Calculated properties

| Formula | Symmetry | Case | Theory | Result |
|---|---|---|---|---|
| Al4SnSb2Se | I-42m | lattice parameters set to Ga4SnSb2Se values | PBEsol | elastic constant C13 42.92 GPa; elastic constant C33 79.06 GPa; elastic constant C44 34.43 GPa; ν_VRH 0.292; longitudinal wave velocity of the polycrystalline aggregate 4.697 km/s; transverse wave speed cT in a polycrystalline solid 2.547 km/s |
| ZrSn2S2Se4 | P3m1 | - | HSE06+D3(BJ) | elastic constant C13 15.29 GPa; elastic constant C33 45.45 GPa; elastic constant C44 13.74 GPa; ν_VRH 0.238 |